Calculated properties

- P-6m2 InSe(0001) on P-3m1 Ge2As2Te5(0001): r2SCAN+rVV10 ideal work of separation 0.284 J/m^2, shortest nearest-neighbour distance across the interface 3.95 angstrom, interface dipole potential 0.139 eV
- P4/mbm YB4(001) on P4132 Ta3Al2C(100): r2SCAN+rVV10 ideal work of separation 4.02 J/m^2, shortest nearest-neighbour distance across the interface 1.63 angstrom, ΔΦ (YB₄ relative to Ta₃Al₂C) 0.31 eV